First-principles data

1. CaThI4 [#156]: r²SCAN+rVV10 unit cell volume (Z = 1) 228.0 Å³, volume per atom 38.00 Å³
2. ZnSeO3 [Pbca]: r²SCAN unit-cell volume 541.2 Å³, number of atoms in the cell 40